DFT results

- ZrNb<sub>7</sub> in Im-3m, no. 229: DFT-r2SCAN volume of the unit cell (16 atoms) 296.6 Å³
- Sr3Bi2 in P-3m1: DFT-PBEsol volume of the unit cell 195.9 Å³, number of formula units Z 1, volume per atom 39.17 Å³